Computed values

We ran DFT-HSE06 on V3C2Si (P6_3/mmc) and found that its volume of the unit cell is 122.6 Å³, its number of atoms in the cell is 12 and its volume per atom is 10.21 Å³.
We ran DFT-r2SCAN on Nb7B2C6 (P-3m1) and found that its volume of the unit cell (15 atoms) is 162.6 Å³.
When MoS3 (Imma) is calculated with PET-OMAD-S (machine-learned potential), the volume of the unit cell is 295.9 Å³, the number of formula units Z is 4 and the volume per atom is 18.49 Å³.
We ran DFT-r2SCAN on Li22Cu4O13 (C2/m) and found that its volume of the unit cell is 680.2 Å³, its number of formula units Z is 2 and its volume per atom is 8.720 Å³.
We ran vdW-DF-C09 on Cs2HfF6 (P-3m1) and found that its volume of the unit cell (Z = 1) is 166.3 Å³.
We ran DFT-PBEsol on PuNi5 (P6/mmm) and found that its volume of the unit cell is 77.59 Å³ and its number of atoms in the cell is 6.
We ran rigid-ion Morse (force field) on ZrTiO4 (Pmn21) and found that its volume of the unit cell is 231.5 Å³, its number of atoms in the cell is 12 and its volume per atom is 19.29 Å³.
We ran DFT-HSE06 on Ag2MnGeS4 (I-4) and found that its volume of the unit cell is 359.8 Å³ and its number of atoms in the cell is 16.
When Fe4Al3 (I4/mmm) is calculated with MACE-MPA-0 (machine-learned potential), the volume of the unit cell is 177.1 Å³ and the number of formula units Z is 2.
We ran DFT (LDA) on 2H-tungsten ditelluride and found that its volume of the unit cell is 146.2 Å³, its number of formula units Z is 2 and its volume per atom is 24.37 Å³.
When Pb2MgSn3S6 (C2/m) is calculated with PET-MAD-S 1.6 (machine-learned potential), the volume of the unit cell (Z = 2) is 599.6 Å³.
We ran DFT (LDA) on Mo2RuNi (P4/mmm) and found that its volume of the unit cell is 52.70 Å³ and its number of atoms in the cell is 4.
When Zr3Mo5 (Im-3m) is calculated with r2SCAN+rVV10, the volume of the unit cell (16 atoms) is 280.4 Å³.
When NiSbTe (Pmn2_1) is calculated with HSEsol, the volume of the unit cell (Z = 2) is 125.9 Å³ and the volume per atom is 20.98 Å³.
We ran DFT-r2SCAN on Cs2TeBr2F4 (I4/mmm) and found that its volume of the unit cell (18 atoms) is 570.8 Å³ and its volume per atom is 31.71 Å³.
We ran DFT-PBE on ferruccite (sodium tetrafluoroborate) (Cmcm) and found that its volume of the unit cell is 303.0 Å³, its number of formula units Z is 4 and its volume per atom is 12.62 Å³.
We ran r2SCAN-L on cubic boron nitride and found that its volume of the unit cell is 47.36 Å³ and its number of formula units Z is 4.
When BaMnN3 (Cmcm) is calculated with r2SCAN+rVV10, the volume of the unit cell is 289.2 Å³ and the number of formula units Z is 4.
When Rb2TiBr2Cl4 (I4/mmm) is calculated with DFT-r2SCAN, the volume of the unit cell (18 atoms) is 532.8 Å³.
When LaYCu2Ga6 (Amm2) is calculated with MACE-MPA-0 (machine-learned potential), the volume of the unit cell is 376.4 Å³ and the number of atoms in the cell is 20.
When Ti12In2GaSn (P-6m2) is calculated with PET-MAD-S 1.6 (machine-learned potential), the volume of the unit cell is 280.4 Å³, the number of atoms in the cell is 16 and the volume per atom is 17.53 Å³.
When Tl2NaRhF6 (Fm-3m) is calculated with DFT-r2SCAN, the volume of the unit cell (40 atoms) is 607.6 Å³ and the volume per atom is 15.19 Å³.
We ran MACE-MPA-0 (machine-learned potential) on YAl3O6 (R3) and found that its volume of the unit cell (hexagonal axes, 30 atoms) is 296.8 Å³.
When Lu3Al2F15 (P2/c) is calculated with DFT-r2SCAN, the volume of the unit cell (40 atoms) is 637.6 Å³.
We ran DFT-r2SCAN on LaScTeSe2 (Pnma) and found that its volume of the unit cell (Z = 4) is 567.8 Å³ and its volume per atom is 28.39 Å³.
When Rb2ZrBr4F2 (C2/m) is calculated with r2SCAN+rVV10, the volume of the unit cell is 528.5 Å³ and the number of formula units Z is 2.
When TiGe2O6 (C2/c) is calculated with r2SCANh, the volume of the unit cell is 459.0 Å³ and the number of formula units Z is 4.
When TiRhAs (P-62m) is calculated with PET-OMat-S (machine-learned potential), the volume of the unit cell is 137.7 Å³, the number of formula units Z is 3 and the volume per atom is 15.30 Å³.
When SrPt2SnAs (P2_1/m) is calculated with PET-OMAD-S (machine-learned potential), the volume of the unit cell (10 atoms) is 210.0 Å³.
We ran r2SCAN+rVV10 on BaSrCuO2F2 (Cmcm) and found that its volume of the unit cell is 430.6 Å³ and its number of formula units Z is 4.
We ran DFT-r2SCAN on Zr3Ni4Ge4 (Immm) and found that its volume of the unit cell is 329.3 Å³, its number of formula units Z is 2 and its volume per atom is 14.97 Å³.
We ran SevenNet-l3i5 (machine-learned potential) on ordered Zr0.25Hf0.75O2 (Cm) and found that its volume of the unit cell is 356.5 Å³ and its number of atoms in the cell is 24.